NbIr2Cu (I4/mmm) by r²SCAN => C_abs/V of a small sphere in water (400–700 nm) 9.5 μm²/μm³, C_abs/V of a small sphere in water (700–1350 nm) 4.1 μm²/μm³